r2SCAN+rVV10 predicts that the Vac_O^0 defect in zircon-type LuO4V has a change in net magnetic moment per vacancy of 0.00 Bohr magnetons. r2SCAN+U gives the V_O^0 defect in orthorhombic LiNiO4Sn in No. 74 a change in net magnetic moment per vacancy of 2 Bohr magnetons. r2SCAN+rVV10 predicts that the V_Sn^0 defect in monoclinic S4Sn3 in No. 12 has a change in net magnetic moment per vacancy of 0.00 Bohr magnetons. DFT-HSE06 gives a neutral O vacancy in SrZrGeO5 in C2/c a change in net magnetic moment per vacancy of 0.00 Bohr magnetons.